DFT results

Formula  Space group  Theory  Remark  Result
ZrN/Ge (100) Schottky junction  -  r²SCAN with HSE06 band edges  this method failed its lab check  n-type Schottky barrier 0.70 eV; p-type Schottky barrier -0.04 eV
CN3Ta4  Pm-3m  r²SCAN  -  color coordinate L* 96; b* 5; CIELAB chroma 6
Al2NTa3  P4132  r²SCAN  -  Ta-site Vzz 24.6 ×10²¹ V/m²; asymmetry parameter η of the Ta EFG tensor 0.34; modulus of the tantalum nuclear quadrupole coupling e²Qq/h 1885 MHz; highest nuclear quadrupole resonance frequency of tantalum 399 MHz; Al-site Vzz -1.00 ×10²¹ V/m²; asymmetry parameter η of the Al EFG tensor 0.00
MoN2Zn  P63/mmc  GGA-PBEsol  -  elastic constant C33 481.5 GPa; elastic constant C44 61.27 GPa; Poisson's ratio (Voigt–Reuss–Hill average) 0.319; isotropic aggregate VP 7.258 km s⁻¹; aggregate shear-wave velocity VS 3.744 km s⁻¹; θD^el 586.4 K